At the r2SCAN level, Lu5Zr3Co16 (P-4m2) shows a unit cell volume (24 atoms) of 345.4 Å³.
According to r²SCAN+rVV10, Ca2CdAs2 (Cmc21) has a unit cell volume (20 atoms) of 501.0 Å³.
According to r²SCAN+D3(BJ), HfPtSe4 (C2/m) has a cell volume V (Z = 2) of 284.1 Å³.
According to r2SCAN, LiTlAlF5 (Cc) has a unit cell volume of 437.4 Å³ and a number of formula units Z of 4.
At the r²SCAN+D3(BJ) level, D022 TiAl3 shows a unit-cell volume (Z = 2) of 122.9 Å³.
At the MACE-MPA-0 (machine-learned potential) level, CoPdNiSi6 (Imm2) shows a unit cell volume of 254.5 Å³ and a number of atoms in the cell of 18.
At the LDA level, HfTa3Al2C2 (P3m1) shows a cell volume V (Z = 1) of 114.8 Å³.
At the MS-B86bl level, InGa2AsP2 (I-4m2) shows a unit-cell volume (12 atoms) of 279.9 Å³ and a volume per atom of 23.32 Å³.